Simulation summary

formula, space group, system, functional, remark, result
4H-aluminium nitride, P63mc, "Ti_Al defect, 2a site at (0, 0, 0)", r²SCAN with HSE06 band edges, -, ε(+/0) − E_v 4.01 eV; E_c − ε(+/0) 1.30 eV; ε(0/-) − E_v 5.00 eV
Ag2 Cd1 Se3 Si1 Te1, Cm, Ni_Cd defect, hybrid DFT (HSE06), -, ε(0/-) − E_v 0.71 eV; E_c − ε(0/-) 0.50 eV
Ga1 In1 O6 Zn3, R3m, "In_Zn defect, 3a site at (0, 0, 0.52)", r²SCAN with HSE06 band edges, further charges may be stable, ε(+/0) − E_v 2.77 eV; E_c − ε(+/0) 0.03 eV
CaGeO3, I41/a, "N on O's site, site 16f at 0.14 0.47 0.56", hybrid DFT (HSE06), further charges may be stable, ε(0/-) − E_v 2.19 eV; E_c − ε(0/-) 2.38 eV
SbO(AsO4), P212121, interstitial O, hybrid DFT (HSE06), -, ε(2+/0) − E_v 1.94 eV; E_c − ε(2+/0) 2.03 eV; ε(0/2-) − E_v 3.48 eV; E_c − ε(0/2-) 0.49 eV
SnB4O7, Pmn21, "Be on B's site, site 4b at 0.25 0.82 0.91", r²SCAN with HSE06 band edges, further charges may be stable, ε(0/-) − E_v 1.01 eV; E_c − ε(0/-) 3.78 eV
S2 Sc2 Te1, Immm, Mg_Sc defect, r²SCAN+rVV10 with HSE06 band edges, further charges may be stable, ε(0/-) − E_v 0.05 eV; E_c − ε(0/-) 1.47 eV
wurtzstannite copper zinc tin sulfide, -, Al_Sn defect, hybrid DFT (HSE06), -, ε(0/-) − E_v 0.07 eV; E_c − ε(0/-) 1.15 eV
beta-La2WO6, P212121, O_i defect, r²SCAN with HSE06 band edges, further charges may be stable, ε(2+/0) − E_v 1.27 eV; E_c − ε(2+/0) 3.48 eV; ε(0/2-) − E_v 2.38 eV; E_c − ε(0/2-) 2.37 eV
HfZrO4, Pc, "Ga on Hf's site next to La on Hf's site, an ordered alloy", hybrid DFT (HSE06), the host may rearrange around Ga_Hf–La_Hf(0), ε(0/2-) − E_v 1.57 eV; E_c − ε(0/2-) 4.01 eV
ordered InAs0.875P0.125, F-43m, Va_P defect, DD-RSH-CAM, further charges may be stable, ε(+/0) − E_v 0.58 eV; E_c − ε(+/0) 0.00 eV
Ac1 F1 S1, P4/nmm, Fe_Ac defect, DD-RSH-CAM, -, ε(+/0) − E_v 0.38 eV; E_c − ε(+/0) 3.20 eV; ε(0/-) − E_v 1.27 eV; E_c − ε(0/-) 2.30 eV
Ag1 In1 S5 Zn3, P1, H_i defect, hybrid DFT (HSE06), -, ε(+/-) − E_v 2.02 eV; E_c − ε(+/-) 0.38 eV
alpha-trisilicon tetranitride, -, "Sb_Si defect, 6c site (0.08, 0.51, 0)", r²SCAN with HSE06 band edges, -, ε(+/-) − E_v 3.13 eV; E_c − ε(+/-) 3.01 eV; ε(-/2-) − E_v 5.46 eV; E_c − ε(-/2-) 0.67 eV; ε(2-/3-) − E_v 6.00 eV; E_c − ε(2-/3-) 0.14 eV
scheelite-type ScVO4, I41/a, Cl on O's site, r²SCAN with HSE06 band edges, further charges may be stable, ε(+/0) − E_v 2.73 eV; E_c − ε(+/0) 1.25 eV
2H-SnS2, P-3m1, Sn on S's site, hybrid DFT (HSE06), further charges may be stable, ε(4+/2+) − E_v 1.30 eV; E_c − ε(4+/2+) 1.10 eV; ε(2+/0) − E_v 1.70 eV; E_c − ε(2+/0) 0.69 eV; ε(0/2-) − E_v 2.10 eV; E_c − ε(0/2-) 0.30 eV
Mg3 N4 W1, Pmn21, W_i defect, hybrid DFT (HSE06), -, ε(5+/4+) − E_v 0.44 eV; E_c − ε(5+/4+) 4.39 eV; ε(3+/2+) − E_v 2.10 eV; E_c − ε(3+/2+) 2.73 eV
Mg5SeS4, I4/mmm, "Fe on Mg's site, site 2a at 0 0 0", r²SCAN with HSE06 band edges, -, ε(2+/+) − E_v 0.20 eV; E_c − ε(2+/+) 3.32 eV; ε(+/0) − E_v 1.23 eV; E_c − ε(+/0) 2.28 eV; ε(0/-) − E_v 3.04 eV; E_c − ε(0/-) 0.47 eV
sinoite (disilicon dinitride oxide), -, O_N defect, r²SCAN with HSE06 band edges, further charges may be stable, ε(+/-) − E_v 4.59 eV; E_c − ε(+/-) 2.02 eV
polar orthorhombic hafnium dioxide, Pca21, P_i defect, r²SCAN with HSE06 band edges, -, ε(5+/3+) − E_v 2.31 eV; E_c − ε(5+/3+) 3.77 eV; ε(3+/+) − E_v 3.44 eV; E_c − ε(3+/+) 2.65 eV; ε(+/-) − E_v 3.72 eV; E_c − ε(+/-) 2.36 eV
chalcopyrite magnesium silicon diphosphide, I-42d, C_P defect, r²SCAN with HSE06 band edges, further charges may be stable, ε(0/-) − E_v 0.35 eV; E_c − ε(0/-) 1.65 eV
zircon-type ZrSiO4, -, H_i defect, DFT (r2SCAN), -, ε(+/-) − E_v 3.85 eV
Ag1 Al1 Hg2 Te4, I-42m, Ni_Al defect, r²SCAN+rVV10 with HSE06 band edges, -, ε(+/0) − E_v 0.12 eV; E_c − ε(+/0) 0.85 eV; ε(0/-) − E_v 0.44 eV; E_c − ε(0/-) 0.52 eV
corundum (aluminium oxide), -, Si_Al defect, PBE0, -, ε(+/-) − E_v 7.43 eV